First-principles data

According to PBEsol, CaNH (R3m) has a lowest eigenvalue of the piezoelectric strain tensor d_3jk (field along polar axis 3) of 1.0 pC/N, a maximum thickness-shear mode (TSM) coupling k² of 18.8 %, a max. clamped-film piezoelectric constant e31,f of 2.01 C/m2 and a max. harvester FoM e31,f²/ε of 17.3 GPa.

At the PBEsol level, CsPbClF₂ (P3m1) shows a lowest eigenvalue of the piezoelectric strain tensor d_3jk (field along polar axis 3) of -1.3 pC/N, a maximum thickness-shear mode (TSM) coupling k² of 11.5 %, a max. clamped-film piezoelectric constant e31,f of 0.55 C/m2 and a max. harvester FoM e31,f²/ε of 2.2 GPa.

According to PBEsol, B4 MgS has a lowest eigenvalue of the piezoelectric strain tensor d_3jk (field along polar axis 3) of -7.8 pC/N, a maximum thickness-shear mode (TSM) coupling k² of 12.7 %, a max. clamped-film piezoelectric constant e31,f of 0.66 C/m2 and a max. harvester FoM e31,f²/ε of 6.2 GPa.